Computed values

compound	space group	system	theory	result
Ca2RuSn2	C2/m	-	DFT (r2SCAN)	free-carrier plasma frequency 2.35 eV; vF,rms 2.84 ×10⁵ m/s; λ × ρ0 27.5 ×10⁻¹⁶ Ω m²; min. plasma freq. 1.75 eV; plasma frequency along the direction where it is highest 2.93 eV; best-axis ρλ 19.5 ×10⁻¹⁶ Ω m²
CaRhO3	P2_1/m, #11	-	DFT (r2SCAN)	46 component of the elastic stiffness tensor in Voigt notation 8.0 GPa
Cu4AuGa	Pmmn, #59	-	DFT (r2SCAN)	elastic shear modulus 39.9 GPa; Young modulus 110 GPa; Poisson's ratio ν 0.38; crystal density 11.1 g/cm3; hydrostatic bulk modulus 152 GPa; universal elastic anisotropy (AU) 2.1
Ag2Sn3Se4	C2/m, #12	-	r2SCAN+rVV10	hole effective mass at 8° from the normal to the bc plane 0.27 m_0; hole effective mass along b 0.31 m_0; effective hole mass along a direction tilted 8° from the c axis 0.51 m_0
Sr2Cu2CoO2S2	I4/mmm, #139	-	r2SCAN and PBEsol+U	high-frequency relative permittivity 7.18; ε_ion 10.2; refractive index 2.68; birefringence 0.113; normal-incidence reflectivity from ε∞ 0.208; electronic dipole polarizability 22.7 Å³ per formula unit
Zr3Zn2Al	P4/mmm, #123	-	DFT (r2SCAN)	Im ε_inter at ħω = 0.5 eV 62; Im ε_inter at ħω = 0.75 eV 45; Im ε_inter at ħω = 1 eV 29; Im ε_inter at ħω = 1.25 eV 25; Im ε_inter at ħω = 1.5 eV 24; Im ε_inter at ħω = 2 eV 19
In4Al2PSb5	P3m1, #156	biaxially strained by +3% in the (0001) plane	DFT (r2SCAN)	a 4.585 Å; c-axis lattice parameter 21.80 Å; crystal density 4.824 g/cm3; average nearest-neighbor distance ⟨dNN⟩ 2.733 Å; distance from indium to the closest atom in its first coordination shell 2.578 Å; largest In–ligand distance in the first coordination shell 2.853 Å
La4Se7S	P1, #1	-	an optimally tuned hybrid with spin-orbit coupling	theoretical band-gap energy 0.77 eV